Computed values

HSE gives CaNi2O4 in Pnma a theoretical energy gap for one spin direction of 3.61 eV. HSE gives YPa2O6 in Immm a theoretical energy gap for one spin direction of 5.27 eV. HSE gives Ba3Fe2SnO9 in P-3m1 a theoretical energy gap for one spin direction of 2.76 eV. HSE gives Sr6RuIr2O12 in C2/m a theoretical energy gap for one spin direction of 1.26 eV.